Simulation summary

We ran DFT (r2SCAN) on SbSc2Se (space group Pmmn) and found that its average partial charge on scandium by Bader partitioning is 1.55 e, its average partial charge on antimony by Bader partitioning is -1.63 e and its average partial charge on selenium by Bader partitioning is -1.48 e.

When Pt3RuY4 (space group P4/mmm) is calculated with DFT (r2SCAN), the average partial charge on yttrium by Bader partitioning is 1.69 e, the average partial charge on ruthenium by Bader partitioning is -1.64 e and the average partial charge on platinum by Bader partitioning is -1.70 e.

When CoTa5 (space group C2/m) is calculated with DFT (r2SCAN), the average partial charge on tantalum by Bader partitioning is 0.17 e and the average partial charge on cobalt by Bader partitioning is -0.86 e.

When C11H10MoNO4Pt (space group P-1) is calculated with r2SCAN+rVV10, the average partial charge on nitrogen by Bader partitioning is -1.28 e, the average partial charge on hydrogen by Bader partitioning is 0.07 e, the average partial charge on molybdenum by Bader partitioning is 1.41 e, the average partial charge on platinum by Bader partitioning is -0.03 e, the average partial charge on carbon by Bader partitioning is 0.36 e and the average partial charge on oxygen by Bader partitioning is -1.20 e.

When Sc2CuSb (space group Amm2) is calculated with DFT (r2SCAN), the average partial charge on scandium by Bader partitioning is 1.50 e, the average partial charge on copper by Bader partitioning is -1.35 e and the average partial charge on antimony by Bader partitioning is -1.65 e.

When Sr3Zn9Al2 (space group Immm) is calculated with DFT (r2SCAN), the average partial charge on strontium by Bader partitioning is 1.32 e, the average partial charge on zinc by Bader partitioning is -0.54 e and the average partial charge on aluminum by Bader partitioning is 0.47 e.

We ran DFT (r2SCAN) on Co4S8Zn (space group F-43m) and found that its average partial charge on zinc by Bader partitioning is 0.92 e, its average partial charge on cobalt by Bader partitioning is 0.79 e and its average partial charge on sulfur by Bader partitioning is -0.51 e.

When PoS2Y2 (space group P-3m1) is calculated with r2SCAN+rVV10, the average partial charge on yttrium by Bader partitioning is 1.97 e, the average partial charge on polonium by Bader partitioning is -1.24 e and the average partial charge on sulfur by Bader partitioning is -1.35 e.

We ran r2SCAN+rVV10 on AuI6InK2 (space group R3) and found that its average partial charge on potassium by Bader partitioning is 0.85 e, its average partial charge on gold by Bader partitioning is -0.01 e, its average partial charge on indium by Bader partitioning is 1.20 e and its average partial charge on iodine by Bader partitioning is -0.48 e.

When NiPd2Rh2 (space group P-3m1) is calculated with DFT (r2SCAN), the average partial charge on nickel by Bader partitioning is 0.30 e, the average partial charge on rhodium by Bader partitioning is 0.02 e and the average partial charge on palladium by Bader partitioning is -0.17 e.

We ran DFT (r2SCAN) on BiCeO2Pu (space group I4mm) and found that its average partial charge on cerium by Bader partitioning is 1.96 e, its average partial charge on bismuth by Bader partitioning is -1.19 e, its average partial charge on plutonium by Bader partitioning is 1.88 e and its average partial charge on oxygen by Bader partitioning is -1.32 e.

When Cl6K2RbTi (space group P1) is calculated with r2SCAN+U+rVV10, the average partial charge on rubidium by Bader partitioning is 0.86 e, the average partial charge on potassium by Bader partitioning is 0.88 e, the average partial charge on titanium by Bader partitioning is 1.95 e and the average partial charge on chlorine by Bader partitioning is -0.76 e.

We ran DFT (r2SCAN) on eta6-Cu5Sn4 and found that its average partial charge on copper by Bader partitioning is -0.18 e and its average partial charge on tin by Bader partitioning is 0.23 e.

When Ba3CeCr2O9 (space group C2) is calculated with r2SCAN+U, the average partial charge on barium by Bader partitioning is 1.58 e, the average partial charge on cerium by Bader partitioning is 2.29 e, the average partial charge on chromium by Bader partitioning is 2.06 e and the average partial charge on oxygen by Bader partitioning is -1.24 e.

We ran DFT (r2SCAN) on C2ClLa2 (space group C2/c) and found that its average partial charge on lanthanum by Bader partitioning is 1.64 e, its average partial charge on carbon by Bader partitioning is -1.20 e and its average partial charge on chlorine by Bader partitioning is -0.88 e.

When Ni3Ir (space group Pmmn) is calculated with DFT (r2SCAN), the average partial charge on nickel by Bader partitioning is 0.17 e and the average partial charge on iridium by Bader partitioning is -0.51 e.